DFT results

Formula, Space group, Method, Result
iron triantimonide skutterudite, -, DFT (r2SCAN), unit cell volume 778.6 Å³; number of formula units Z 8; volume per atom 24.33 Å³
PbSnSTe, No. 8, SevenNet-0 (machine-learned potential), unit cell volume (8 atoms) 241.6 Å³
SrSi7P10, No. 1, DFT (r2SCAN), unit cell volume (Z = 1) 366.7 Å³; volume per atom 20.37 Å³
TaIrNi, No. 44, DFT-PBEsol, unit cell volume (Z = 2) 84.31 Å³
Zr4Nb4Sn3Ge, No. 38, PET-OMat-S (machine-learned potential), unit cell volume (24 atoms) 499.7 Å³
TiTa2WP4, No. 25, DFT (r2SCAN), unit cell volume (8 atoms) 122.1 Å³; volume per atom 15.26 Å³
NaCl-type strontium sulfide, -, PET-MAD-S 1.6 (machine-learned potential), unit cell volume (8 atoms) 221.3 Å³
La2Ni2Zn, No. 12, HSE12, unit cell volume 206.4 Å³; number of formula units Z 2
Si4Se5S, No. 12, SevenNet-0 (machine-learned potential), unit cell volume 417.9 Å³; number of formula units Z 2; volume per atom 20.90 Å³
cupric oxide, No. 131, DFT-PBEsol, unit cell volume (Z = 2) 43.27 Å³
WIr3O8, R-3, DFT-PBEsol, "unit cell volume (hexagonal axes, Z = 3) 350.6 Å³"
silver, No. 166, DFT-PBEsol, "unit cell volume (hexagonal axes, 9 atoms) 149.8 Å³; volume per atom 16.64 Å³"